r2SCAN predicts that Ga3AlP2Sb2 (space group Amm2) has a formation enthalpy of -0.33 eV atom⁻¹.
r2SCAN gives monoclinic hexaindium heptasulfide (space group P2₁/m) a formation enthalpy of -0.71 eV atom⁻¹.